First-principles data

## hexagonal vanadium disulfide [P63/mmc]
rVV10 results
lowest zone-centre optic mode frequency (negative when imaginary): 25.71 cm-1

## thiospinel Cr4CuFeS8
r2SCAN results
root-mean-square displacement of Cu along one axis at 298 K: 0.094 angstrom
root-mean-square displacement of Fe along one axis at 298 K: 0.079 angstrom
root-mean-square displacement of Cr along one axis at 298 K: 0.075 angstrom
root-mean-square displacement of S along one axis at 298 K: 0.078 angstrom